{"formula": "SrCaO₂ (strontium calcium oxide)", "sg": "R3̄m", "case": "temperature: 600, bands: hse06, doping: 21", "xc": "Boltzmann transport with scattering in proportion to the density of states (r²SCAN's bands fitted to HSE06's, with spin-orbit coupling)", "Seebeck coefficient at 600 K and an electron concentration of 10²¹ cm⁻³ with a scattering rate proportional to the density of states [μV/K]": -47, "Seebeck coefficient at 600 K and a hole concentration of 10²¹ cm⁻³ with a scattering rate proportional to the density of states [μV/K]": 117}